When a Te vacancy (VTe) in monoclinic AgGaTeSe (space group Cc) is calculated with r2SCAN+rVV10 with HSE06 band edges, the E_ZPL (hole capture, initial charge -1) is 0.84 eV, the reorganisation energy λ for hole capture by a centre of charge -1 is 0.20 eV, the mean energy of the phonons coupled to hole capture by a centre of charge -1 is 16 meV, the lower bound on the HR factor for hole capture at charge -1 is 12.1, the classical hole capture barrier (q = -1) is 0.53 eV and the luminescence peak if a centre of charge -1 captures a hole radiatively is 0.65 eV.

We ran r²SCAN on glassy Si₂₆.₇Mg₁₇O₂₈.₁N₂₈.₁ (remark: a learned potential made the glass) and found that its zero-frequency dielectric constant is 8.88.

We ran r²SCAN on TaCu3Po3Se (space group R3m) (elements: metals) (remark: another defect is cheaper) and found that its energy cost of the most favourable interchange of two atoms of different species is 2.79 eV.

We ran LDA on Ca2Au5Al2 (space group P4/mmm) and found that its softest optical mode frequency at q = 0 (negative if unstable) is 38.11 cm⁻¹.

We ran r²SCAN on tetragonal VMn₄Ga₃ (space group P4/mmm) and found that its abs. cross section per particle volume (small sphere in water, 400–700 nm) is 14 μm²/μm³ and its abs. cross section per particle volume (small sphere in water, 700–1350 nm) is 5.1 μm²/μm³.

We ran r²SCAN on the (010) facet of orthorhombic ZrIr (space group Cmcm) and found that its E_surf is 1.80 J m-2.

We ran r²SCAN on monoclinic Ti₅Zn₂Ga₅ (space group C2/m) and found that its first-neighbor distance r(Zn–Ga) is 2.42 Å, its Ga–Ga nearest-neighbor distance is 2.60 Å, its first-neighbor distance r(Ti–Ga) is 2.68 Å and its first-neighbor distance r(Ti–Zn) is 2.75 Å.

When monoclinic Cs₂U₃(HPO₃)₄(PO₄)₂ (space group C2/m) is calculated with r2SCAN+U, the average electron effective mass is 19.00 m₀.

We ran r²SCAN on orthorhombic Ca₂Ga₂O₅ (space group Ima2) and found that its high-frequency relative permittivity is 3.62, its minimum optical vibrational frequency is 114 cm⁻¹, its highest Γ-point phonon frequency including LO–TO splitting is 757 cm⁻¹ and its inverse effective dielectric constant (1/ε_∞ − 1/ε_0) is 0.202.

We ran r²SCAN on L21 TbPd₂Sn and found that its energy below which phonons contribute half of the electrical resistivity at 77 K is 3.0 meV.

We ran r²SCAN on AgMgIrF6 (space group P-31c) and found that its average vibrational frequency of the silver atoms is 86 cm⁻¹, its average vibrational frequency of the magnesium atoms is 333 cm⁻¹, its average vibrational frequency of the iridium atoms is 172 cm⁻¹ and its average vibrational frequency of the fluorine atoms is 318 cm⁻¹.

We ran r2SCAN+U on GaMoO3 (space group C2/c) (at 600 K) and found that its lattice contribution to the thermal conductivity along a within one grain of size 100 nm is 5.0 W/mK, its b-axis κ_ph within one 100 nm crystallite is 3.9 W/mK and its κ_L ∥ c (within one 100 nm grain) is 5.2 W/mK.

When lukkulaisvaaraite (Ag₂Pd₁₄Te₉) is calculated with r²SCAN, the unscreened Drude plasma frequency ħω_p is 2.32 eV, the smallest eigenvalue of the unscreened plasma frequency tensor is 1.95 eV, the plasmonic quality factor −ε_1/ε_2 at 633 nm is 0.43, the solar absorptance of an opaque sample is 40 %, the visible light transmittance of a 10 nm film is 31 % and the average imaginary part of the interband relative permittivity (800–2500 nm) is 45.

When Cu2SnO3 (space group Imm2) is calculated with r²SCAN, the imaginary part of the interband dielectric function at 3 eV is 2.6 and the imaginary part of the interband dielectric function at 5 eV is 3.4.

When monoclinic RbSnICl₂ (space group P2₁/m) is calculated with r2SCAN+rVV10, the electron density-of-states effective mass is 1.7 m₀, the effective density of states for electrons at T = 300 K is 5.7e+19 per cm³, the energy difference between the first and second conduction bands is 0.12 eV, the hole effective mass m_p* is 0.57 m₀, the DOS effective mass m*_DOS (holes) is 2.6 m₀ and the N_v at 300 K is 1.1e+20 per cm³.

When hexagonal PdAuAl (space group P6̄2m) is calculated with r²SCAN, the bulk modulus B_0 is 156 GPa.

We ran HSE06 on tetragonal ordered Hg₀.₅Zn₀.₅Te (space group I4̄2d) and found that its theoretical band gap is 1.03 eV.

When WPd3 (space group I4/mmm) (on the lattice of NbPd3) is calculated with r²SCAN, the softest optical mode frequency at q = 0 (negative if unstable) is 102.0 cm⁻¹.

When monoclinic GeFBr (space group C2/m) is calculated with rev-vdW-DF2, the harmonic mean of the directional hole effective masses is 0.881 m₀.

When monoclinic ScHf₅N₃ (space group C2/m) is calculated with r²SCAN, the elastic constant C44 is 91.4 GPa, the elastic constant C55 is 134 GPa, the elastic constant C66 is 75.1 GPa, the elastic constant C15 is 13.5 GPa, the elastic constant C25 is 0.3 GPa and the elastic constant C35 is 12.8 GPa.

We ran HSE06 on Ba2CeRuO6 (space group Fm-3m) and found that its mean density of states in a window of roughly ±0.2 eV centred on E_F is 0.260 states/eV per atom and its spin polarization near the Fermi level is -100 %.

When orthorhombic perovskite SrZrO₃ (space group Pnma) is calculated with r²SCAN, the mass per unit volume is 5.42 g/cm³, the energy relative to the most stable decomposition products is -38 meV/atom and the atomization energy per atom is 6.78 eV/atom. Experiment gives SrZrO3 (Pnma) a density of 5.48 g/cm³.

When MgNiGe2O6 (space group C2/c) is calculated with r2SCAN+U, the shear modulus of elasticity is 52.2 GPa, the elastic modulus is 137 GPa, the Poisson's ratio is 0.31, the mass per unit volume is 4.60 g/cm³, the bulk modulus is 121 GPa and the universal anisotropy index A^U is 0.42.

When orthorhombic RuNO₂F₆ (space group Cmmm) is calculated with r2SCAN+D3(BJ), the theoretical band gap is 1.96 eV.